Ca3SiO5 [P63mc], hole-type charge carriers; r2SCAN + SOC; Seebeck coefficient α for a doping density of 1e+18/cm³ at 900 K 750 μV K⁻¹; Seebeck coefficient α for a doping density of 1e+19/cm³ at 900 K 551 μV K⁻¹; Seebeck coefficient α for a doping density of 1e+20/cm³ at 900 K 352 μV K⁻¹; Seebeck coefficient α for a doping density of 1e+21/cm³ at 900 K 143 μV K⁻¹
Mn3CrO6 [R-3]; r2SCAN+U; single-crystal elastic constant C11 328 GPa; single-crystal elastic constant C12 127 GPa; single-crystal elastic constant C13 143 GPa; single-crystal elastic constant C33 289 GPa; single-crystal elastic constant C44 104 GPa; single-crystal elastic constant C14 -10.3 GPa